Simulation summary

Formula  Space group  Theory  Result
RuVP2  Pmc21  DFT (r2SCAN)  unit cell volume 107.6 Å³; number of formula units Z 2
Mn5Fe2Ir9  I4/mmm  DFT (r2SCAN)  conventional cell volume 435.5 Å³; number of formula units Z 2
FeCoGe4  P4/nmm  DFT (r2SCAN)  conventional cell volume 189.8 Å³; number of formula units Z 2
Ta3Nb5  Pmmm  DFT (PBEsol)  volume of the unit cell 140.3 Å³; number of formula units Z 1